{"compound": "orthorhombic LuZrMnB6", "space_group": "No. 51", "method": "r2SCAN meta-GGA", "magnetic moment per formula unit [μB]": 0.00}
{"compound": "Rh2VSn", "space_group": "I4/mmm", "method": "r2SCAN meta-GGA", "total magnetic moment per formula unit [μB]": 0.00}
{"compound": "cubic BaSrBiMgO6", "space_group": "No. 216", "method": "r2SCAN meta-GGA", "total spin moment [μB/formula unit]": 1.0}
{"compound": "triclinic VSbF8", "space_group": "No. 2", "method": "r2SCAN+U", "remark": "the magnetic order is undecided", "net magnetic moment [μB/formula unit]": 2.0}
{"compound": "monoclinic Zr2Te", "space_group": "No. 12", "method": "r2SCAN meta-GGA", "net moment per formula unit [μB]": 0.00}
{"compound": "orthorhombic Mn2Fe3", "space_group": "No. 69", "method": "optB88-vdW", "remark": "another spin order may be lower", "magnetic moment [μB/formula unit]": 7.93}
{"compound": "trigonal CoNiSn", "space_group": "No. 156", "method": "rSCAN", "remark": "another spin order may be lower", "magnetic moment [μB/formula unit]": 1.21}
{"compound": "monoclinic LiCe2TiO6", "space_group": "No. 14", "method": "r2SCAN+U", "total magnetic moment [μB per formula unit]": 0.00}
{"compound": "MnFe3CoNi", "space_group": "Amm2", "method": "DFT (PBEsol)", "remark": "another spin order may be lower", "total spin moment per formula unit [μB]": 10.80}
{"compound": "monoclinic Co2Ni3Pd3", "space_group": "No. 10", "method": "r2SCAN meta-GGA", "remark": "another spin order may be lower", "total spin moment [μB/formula unit]": 7.09}
{"compound": "orthorhombic MnVO4", "space_group": "No. 31", "method": "HSE06 hybrid DFT", "remark": "another spin order may be lower", "net moment [μB/formula unit]": 4.00}
{"compound": "orthorhombic Ti2NbCr3Ge3", "space_group": "No. 38", "method": "r2SCAN meta-GGA", "total magnetic moment [μB/formula unit]": 5.5}
{"compound": "Zr3Rh3Sn2Bi", "space_group": "Imm2", "method": "r2SCAN meta-GGA", "magnetic moment [μB/formula unit]": 0.00}
{"compound": "rhombohedral MgIn2Te2S2", "space_group": "No. 166", "method": "HSE06+D3", "net moment per formula unit [μB]": 0.00}
{"compound": "tetragonal bismuth arsenate", "space_group": "No. 88", "method": "r2SCAN meta-GGA", "magnetic moment [μB/formula unit]": 0.00}
{"compound": "monoclinic LiSrInN2", "space_group": "No. 10", "method": "r2SCAN meta-GGA", "magnetic moment per formula unit [μB]": 0.00}
{"compound": "orthorhombic Be4GaAsTe4", "space_group": "No. 31", "method": "r2SCAN+rVV10", "total spin moment [μB/formula unit]": 0.00}
{"compound": "orthorhombic Ba3Bi2O", "space_group": "No. 63", "method": "r2SCAN+rVV10", "total magnetic moment per formula unit [μB]": 0.00}
{"compound": "monoclinic Mg6IrV11O36", "space_group": "No. 8", "method": "r2SCAN meta-GGA", "remark": "the magnetic order is undecided", "magnetic moment [μB/formula unit]": 2.00}
{"compound": "hexagonal CaBeSiO4", "space_group": "No. 173", "method": "r2SCAN meta-GGA", "magnetic moment [μB/formula unit]": 0.00}
{"compound": "monoclinic Pb5Cu2Se6", "space_group": "No. 12", "method": "HSE06 hybrid DFT", "magnetic moment per formula unit [μB]": 0.00}
{"compound": "KSi2O3N", "space_group": "P6322", "method": "r2SCAN meta-GGA", "net magnetic moment [μB per formula unit]": 0.00}
{"compound": "tetragonal FeInO4", "space_group": "No. 109", "method": "HSE12s", "total magnetic moment [μB/formula unit]": 0.00}
{"compound": "tetragonal Ba2Nb2O5N", "space_group": "No. 123", "method": "r2SCAN meta-GGA", "magnetic moment [μB per formula unit]": 0.00}